DFT results

pyrite-type PbO2 (Pa-3) / r2SCAN meta-GGA / mean phonon frequency (Pb) 124 cm-1 / mean phonon frequency (O) 380 cm-1
Mg3MoN3 (Cmcm, orthorhombic) / r2SCAN meta-GGA / mean phonon frequency (Mg) 288 cm-1 / mean phonon frequency (Mo) 208 cm-1 / mean phonon frequency (N) 491 cm-1
LiOH (P4/nmm) / r²SCAN+rVV10 / mean phonon frequency (Li) 456 cm-1 / mean phonon frequency (O) 363 cm-1 / mean phonon frequency (H) 1557 cm-1
AgMgCr4Se8 (F-43m, cubic) / r2SCAN meta-GGA / mean phonon frequency (Ag) 97 cm-1 / mean phonon frequency (Mg) 245 cm-1 / mean phonon frequency (Cr) 206 cm-1 / mean phonon frequency (Se) 151 cm-1
Li2Co(SO4)2 (P21/c, monoclinic) / r²SCAN+U / mean phonon frequency (Li) 391 cm-1 / mean phonon frequency (Co) 190 cm-1 / mean phonon frequency (S) 694 cm-1 / mean phonon frequency (O) 519 cm-1
Ba2CaGa2As4 (C2/m, monoclinic) / r²SCAN+rVV10 / mean phonon frequency (Ba) 79 cm-1 / mean phonon frequency (Ca) 176 cm-1 / mean phonon frequency (Ga) 151 cm-1 / mean phonon frequency (As) 142 cm-1
BaEu2ZnO5 (Pnma, orthorhombic) / r2SCAN meta-GGA / mean phonon frequency 251 cm-1 / Debye temperature of the mean phonon frequency 481 K / widest phonon gap 0 cm-1 / zero point energy 46.6 meV/atom / isochoric specific heat at 298 K 0.331 J/(g K)
beta-molybdenum trioxide (P21/c, monoclinic) / r2SCAN meta-GGA / mean phonon frequency (Mo) 283 cm-1 / mean phonon frequency (O) 448 cm-1
rubidium calcium hydride (Pm-3m, cubic) / r2SCAN meta-GGA / mean phonon frequency (Rb) 66 cm-1 / mean phonon frequency (Ca) 175 cm-1 / mean phonon frequency (H) 716 cm-1
CsCl-type ErZn / r2SCAN meta-GGA / mean phonon frequency (Er) 88 cm-1 / mean phonon frequency (Zn) 113 cm-1
KCuHfS3 (Cmcm, orthorhombic) / r2SCAN meta-GGA / mean phonon frequency (K) 109 cm-1 / mean phonon frequency (Cu) 131 cm-1 / mean phonon frequency (Hf) 105 cm-1 / mean phonon frequency (S) 254 cm-1
NiCrO(PO4) (C2/c) / r²SCAN+U / mean phonon frequency (Ni) 226 cm-1 / mean phonon frequency (Cr) 321 cm-1 / mean phonon frequency (P) 656 cm-1 / mean phonon frequency (O) 522 cm-1
Ag5Mg3F12 (P-62m, hexagonal) / r2SCAN meta-GGA / mean phonon frequency (Ag) 83 cm-1 / mean phonon frequency (Mg) 334 cm-1 / mean phonon frequency (F) 255 cm-1
Sr6TaO8 (Fm-3m, cubic) / r2SCAN meta-GGA / mean phonon frequency 244 cm-1 / Debye temperature of the mean phonon frequency 468 K / widest phonon gap 166 cm-1 / zero point energy 45.4 meV/atom / isochoric specific heat at 298 K 0.390 J/(g K)
HgZn3Te4 (Pmn21, orthorhombic) / r²SCAN+rVV10 / mean phonon frequency (Hg) 62 cm-1 / mean phonon frequency (Zn) 138 cm-1 / mean phonon frequency (Te) 115 cm-1
IrP2O7 (P-1, triclinic) / r2SCAN meta-GGA / mean phonon frequency (Ir) 200 cm-1 / mean phonon frequency (P) 627 cm-1 / mean phonon frequency (O) 538 cm-1
Na3Ca3GaP4 (P63mc, hexagonal) / r2SCAN meta-GGA / mean phonon frequency (Na) 161 cm-1 / mean phonon frequency (Ca) 164 cm-1 / mean phonon frequency (Ga) 171 cm-1 / mean phonon frequency (P) 223 cm-1
half-Heusler ErAuSn / r2SCAN meta-GGA / mean phonon frequency (Er) 111 cm-1 / mean phonon frequency (Au) 95 cm-1 / mean phonon frequency (Sn) 127 cm-1
La2CuP2O (C2/m, monoclinic) / r2SCAN meta-GGA / mean phonon frequency 204 cm-1 / Debye temperature of the mean phonon frequency 392 K / widest phonon gap 34 cm-1 / zero point energy 38.0 meV/atom / isochoric specific heat at 298 K 0.324 J/(g K)
SrMn2P2 (I4/mmm) / r2SCAN meta-GGA / mean phonon frequency (Sr) 91 cm-1 / mean phonon frequency (Mn) 187 cm-1 / mean phonon frequency (P) 250 cm-1
FeAuO4 (I41md, tetragonal) / r²SCAN+U / mean phonon frequency (Fe) 248 cm-1 / mean phonon frequency (Au) 197 cm-1 / mean phonon frequency (O) 450 cm-1
AgSnTeO6 (C2/c, monoclinic) / r2SCAN meta-GGA / mean phonon frequency (Ag) 132 cm-1 / mean phonon frequency (Sn) 201 cm-1 / mean phonon frequency (Te) 246 cm-1 / mean phonon frequency (O) 458 cm-1
In3SnO6 (R-3, rhombohedral) / r2SCAN meta-GGA / mean phonon frequency (In) 153 cm-1 / mean phonon frequency (Sn) 194 cm-1 / mean phonon frequency (O) 370 cm-1
FeSn(BO3)2 (P-1, triclinic) / r²SCAN+U / mean phonon frequency (Fe) 198 cm-1 / mean phonon frequency (Sn) 207 cm-1 / mean phonon frequency (B) 901 cm-1 / mean phonon frequency (O) 525 cm-1